At the DFT-PBEsol level, RuAgZn2 in P4/mmm, #123 (on the lattice of RuCuZn2) shows a mean density of states in a window of roughly ±0.2 eV centred on EF of 0.355 states/eV per atom, a free-carrier plasma energy averaged over all directions of 5.308 eV, a Drude ħω_p (ab-plane component) of 5.648 eV, an intraband plasma energy for polarisation parallel to the c axis of 4.552 eV, a product of resistivity and electron mean free path, averaged over directions of 11.29 10⁻¹⁶ Ω m² and a ρλ perpendicular to the c-axis of 9.677 10⁻¹⁶ Ω m². According to DFT-PBEsol, Sr2P in R-3m, #166 has a mean density of states in a window of roughly ±0.2 eV centred on EF of 0.548 states/eV per atom and an average band velocity magnitude at EF of 3.250 10⁵ m/s. At the DFT-PBEsol level, Ni3Ge4 in C2/m shows a mean density of states in a window of roughly ±0.2 eV centred on EF of 0.391 states/eV per atom. According to WC, TaHfMoRh in P4mm, #99 has a mean density of states in a window of roughly ±0.2 eV centred on EF of 0.539 states/eV per atom. At the BEEF-vdW level, TaSn2S6 in C2/m, #12 shows a mean density of states in a window of roughly ±0.2 eV centred on EF of 0.191 states/eV per atom. According to DFT (r2SCAN), the (010) surface of Ag2AsS3 in Imm2 (5.7 Å film) has a mean density of states in a window of roughly ±0.2 eV centred on EF of 0.171 states/eV per atom. At the TPSS level, Hf2Co6B in Fm-3m, #225 shows a mean density of states in a window of roughly ±0.2 eV centred on EF of 0.440 states/eV per atom, a spin polarization ratio near the Fermi energy of -53.67 % and a largest local magnetic moment (spin contribution) of 0.567 Bohr magnetons. At the optB86b-vdW level, TiVRu2Si4 in P4/mmm, #123 shows a mean density of states in a window of roughly ±0.2 eV centred on EF of 0.598 states/eV per atom. According to DFT-PBEsol, a HfCo6Ga5(0 1 0) slab in Cmmm, #65 (12.2 Å film) (remark: doubtful) has a mean density of states in a window of roughly ±0.2 eV centred on EF of 0.617 states/eV per atom. At the MVS level, La2Fe2O3S2 in I4/mmm (no spin) shows a mean density of states in a window of roughly ±0.2 eV centred on EF of 1.044 states/eV per atom. At the vdW-DF-C09 level, MoCo3SiGe3 in P1, #1 (at 7.5 GPa) shows a mean density of states in a window of roughly ±0.2 eV centred on EF of 0.791 states/eV per atom. According to DFT-PBEsol, AgCu7 in P-6m2, #187 has a mean density of states in a window of roughly ±0.2 eV centred on EF of 0.317 states/eV per atom.